First-principles data

When La9Ru4In5 in I4/mmm is calculated with DFT (r2SCAN), the energy above hull is 0.0 meV/atom, the cohesive energy is 4.56 eV/atom, the states at Fermi level is 0.69 per eV per atom, the unenhanced Sommerfeld coefficient is 29.3 mJ/(mol K²) and the density is 7.47 g/cm³. When Ni8RuS8 in Fm-3m is calculated with DFT (r2SCAN), the energy above hull is 0.0 meV/atom, the cohesive energy is 4.46 eV/atom, the states at Fermi level is 0.76 per eV per atom, the unenhanced Sommerfeld coefficient is 30.4 mJ/(mol K²) and the density is 5.59 g/cm³. When VFe2ZnN in P4/mmm is calculated with PBEsol+DMFT (remark: not the ground state), the electronic heat capacity coefficient γ is 46.860 mJ/(mol K²). When RuFe2Al3 in P4/mmm is calculated with PBEsol+DMFT, the electronic heat capacity coefficient γ is 30.186 mJ/(mol K²). When CaNiGa6 in P4/mmm (using the CaAuGa6 cell parameters) is calculated with PBEsol+DMFT, the electronic heat capacity coefficient γ is 7.912 mJ/(mol K²). When KLiPO3F·H2O in P21/c is calculated with DFT (r2SCAN), the vibrational entropy (50 K) is 17 J/(mol K), the vibrational entropy (100 K) is 55 J/(mol K), the vibrational entropy (200 K) is 124 J/(mol K), the vibrational entropy (298 K) is 180 J/(mol K), the vibrational entropy (600 K) is 305 J/(mol K) and the vibrational entropy (1000 K) is 414 J/(mol K). We ran DFT (r2SCAN) on Ti3O3N2 in Cmc21 and found that its vibrational entropy (50 K) is 4.0 J/(mol K), its vibrational entropy (100 K) is 22.4 J/(mol K), its vibrational entropy (200 K) is 76.0 J/(mol K), its vibrational entropy (298 K) is 126.4 J/(mol K), its vibrational entropy (600 K) is 242.4 J/(mol K) and its vibrational entropy (1000 K) is 338.4 J/(mol K). We ran r2SCAN, harmonic, at constant volume on MgCu2Ge in Cmcm and found that its harmonic heat capacity at 298 K by r2SCAN is 94.0 J/(mol K). When YNiBN in P4/nmm is calculated with DFT (r2SCAN), the energy above hull is 0.0 meV/atom, the cohesive energy is 6.15 eV/atom, the states at Fermi level is 0.33 per eV per atom, the unenhanced Sommerfeld coefficient is 3.12 mJ/(mol K²) and the density is 6.31 g/cm³. When AuSb in Fm-3m is calculated with DFT (r2SCAN), the energy above hull is 27 meV/atom, the cohesive energy is 3.00 eV/atom, the states at Fermi level is 0.47 per eV per atom, the unenhanced Sommerfeld coefficient is 2.20 mJ/(mol K²), the density is 11.43 g/cm³ and the formation energy with spin-orbit coupling is -0.020 eV/atom. We ran DFT (r2SCAN) on V3GaC2 in P63/mmc and found that its isochoric heat capacity (50 K) is 10.8 J/(mol K), its isochoric heat capacity (100 K) is 42.0 J/(mol K), its isochoric heat capacity (200 K) is 87.0 J/(mol K), its isochoric heat capacity (298 K) is 111.0 J/(mol K), its isochoric heat capacity (600 K) is 137.4 J/(mol K) and its isochoric heat capacity (1000 K) is 145.2 J/(mol K). When Cu6Se3SCl4 in R3 is calculated with PBEsol+DMFT, the electronic heat capacity coefficient γ is 23.88 mJ/(mol K²). We ran DFT (r2SCAN) on YCo6Ge6 in Immm and found that its energy above hull is 78 meV/atom, its cohesive energy is 4.49 eV/atom, its states at Fermi level is 0.20 per eV per atom, its unenhanced Sommerfeld coefficient is 6.2 mJ/(mol K²) and its density is 8.41 g/cm³. Measurements on YCo6Ge6 (P6/mmm) find a density of 8.17 g/cm³. When Ba3AgBiO6 in R-3c is calculated with DFT (r2SCAN), the isochoric heat capacity (50 K) is 79 J/(mol K), the isochoric heat capacity (100 K) is 146 J/(mol K), the isochoric heat capacity (200 K) is 214 J/(mol K), the isochoric heat capacity (298 K) is 242 J/(mol K), the isochoric heat capacity (600 K) is 265 J/(mol K) and the isochoric heat capacity (1000 K) is 271 J/(mol K). When Zr4Zn2S in C2/m is calculated with DFT (r2SCAN), the energy above hull is 33 meV/atom, the cohesive energy is 4.79 eV/atom, the states at Fermi level is 0.87 per eV per atom, the unenhanced Sommerfeld coefficient is 14.42 mJ/(mol K²) and the density is 6.45 g/cm³. When Zr2PtPdAl2 in Amm2 is calculated with PBEsol+DMFT, the electronic heat capacity coefficient γ is 8.208 mJ/(mol K²). When Ti3TaPd2 in P4/mmm is calculated with DFT (r2SCAN), the energy above hull is 46 meV/atom, the cohesive energy is 5.40 eV/atom, the states at Fermi level is 0.96 per eV per atom, the unenhanced Sommerfeld coefficient is 13.56 mJ/(mol K²), the density is 9.12 g/cm³ and the formation energy with spin-orbit coupling is -0.369 eV/atom. When Sr2TiRuO6 in I4/m is calculated with DFT (r2SCAN), the vibrational entropy (50 K) is 13 J/(mol K), the vibrational entropy (100 K) is 54 J/(mol K), the vibrational entropy (200 K) is 142 J/(mol K), the vibrational entropy (298 K) is 216 J/(mol K), the vibrational entropy (600 K) is 370 J/(mol K) and the vibrational entropy (1000 K) is 492 J/(mol K). We ran DFT (r2SCAN) on PtGeTe in P213 and found that its vibrational entropy (50 K) is 9.6 J/(mol K), its vibrational entropy (100 K) is 34.8 J/(mol K), its vibrational entropy (200 K) is 76.2 J/(mol K), its vibrational entropy (298 K) is 104.1 J/(mol K), its vibrational entropy (600 K) is 154.8 J/(mol K) and its vibrational entropy (1000 K) is 192.9 J/(mol K). When FrNp2F8 in C2/m is calculated with r2SCAN+U, the energy above hull is 16 meV/atom, the states at Fermi level is 0.75 per eV per atom, the unenhanced Sommerfeld coefficient is 19.4 mJ/(mol K²), the density is 7.55 g/cm³ and the states at Fermi level with spin-orbit coupling is 0.80 per eV per atom. We ran DFT (r2SCAN) on Ta5P3 in Pnma and found that its energy above hull is 32 meV/atom, its cohesive energy is 7.08 eV/atom, its states at Fermi level is 0.47 per eV per atom, its unenhanced Sommerfeld coefficient is 8.88 mJ/(mol K²), its density is 13.35 g/cm³ and its formation energy with spin-orbit coupling is -0.841 eV/atom. When Pd5Ag2Te in I4mm is calculated with PBEsol+DMFT, the electronic heat capacity coefficient γ is 6.560 mJ/(mol K²). We ran DFT (r2SCAN) on Ta3Ni4Si4 in Immm and found that its energy above hull is 73 meV/atom, its cohesive energy is 6.16 eV/atom, its states at Fermi level is 0.73 per eV per atom, its unenhanced Sommerfeld coefficient is 18.9 mJ/(mol K²), its density is 10.34 g/cm³ and its formation energy with spin-orbit coupling is -0.597 eV/atom. When C7H6BFO3 in P-1 is calculated with r2SCAN+rVV10, the isochoric heat capacity (50 K) is 43 J/(mol K), the isochoric heat capacity (100 K) is 77 J/(mol K), the isochoric heat capacity (200 K) is 131 J/(mol K), the isochoric heat capacity (298 K) is 180 J/(mol K), the isochoric heat capacity (600 K) is 292 J/(mol K) and the isochoric heat capacity (1000 K) is 360 J/(mol K). We ran DFT (r2SCAN) on Zr2TaAl in Pmmm and found that its energy above hull is 112 meV/atom, its cohesive energy is 5.93 eV/atom, its states at Fermi level is 0.76 per eV per atom, its unenhanced Sommerfeld coefficient is 7.16 mJ/(mol K²), its density is 8.12 g/cm³ and its formation energy with spin-orbit coupling is -0.194 eV/atom. When NaSr2AlP3 in C2/m is calculated with DFT (r2SCAN), the vibrational entropy (50 K) is 21.7 J/(mol K), the vibrational entropy (100 K) is 72.1 J/(mol K), the vibrational entropy (200 K) is 158.2 J/(mol K), the vibrational entropy (298 K) is 219.1 J/(mol K), the vibrational entropy (600 K) is 335.3 J/(mol K) and the vibrational entropy (1000 K) is 423.5 J/(mol K). We ran PBEsol+DMFT on TcPt3O6 in Cmmm and found that its electronic heat capacity coefficient γ is 7.82 mJ/(mol K²). We ran DFT (r2SCAN) on Fe3TiSi2 in P-3m1 (remark: doubtful: differences from other cells or methods may come from unequal k-meshes, smearings or other settings) and found that its entropy at 298.15 K is 109.92 J/(mol K). We ran DFT (r2SCAN) on Mg2GaAl9 in P4/mmm and found that its energy above hull is 68 meV/atom, its cohesive energy is 3.19 eV/atom, its states at Fermi level is 0.36 per eV per atom, its unenhanced Sommerfeld coefficient is 10.1 mJ/(mol K²) and its density is 2.95 g/cm³. When CuGaS2 in Pmn21 is calculated with DFT (r2SCAN), the vibrational entropy (50 K) is 13.6 J/(mol K), the vibrational entropy (100 K) is 40.8 J/(mol K), the vibrational entropy (200 K) is 87.6 J/(mol K), the vibrational entropy (298 K) is 121.6 J/(mol K), the vibrational entropy (600 K) is 187.6 J/(mol K) and the vibrational entropy (1000 K) is 238.0 J/(mol K). When SrZn2F6 in P-31m is calculated with DFT (r2SCAN), the vibrational entropy (50 K) is 23.4 J/(mol K), the vibrational entropy (100 K) is 74.7 J/(mol K), the vibrational entropy (200 K) is 171.9 J/(mol K), the vibrational entropy (298 K) is 246.6 J/(mol K), the vibrational entropy (600 K) is 392.4 J/(mol K) and the vibrational entropy (1000 K) is 504.9 J/(mol K). We ran PBEsol+DMFT on Nb2S3O in Pm and found that its electronic heat capacity coefficient γ is 8.814 mJ/(mol K²).